DFT results

## rhombohedral RhAuGe2 (R-3m, #166)
r2SCAN meta-GGA results
average Bader charge of Rh: -0.45 e
average Bader charge of Au: -0.24 e
average Bader charge of Ge: 0.35 e

## Sc3P2Bi (P63/mmc), -1.5% uniaxial strain along [0001]
r2SCAN meta-GGA results
average transverse strain: 0.519 %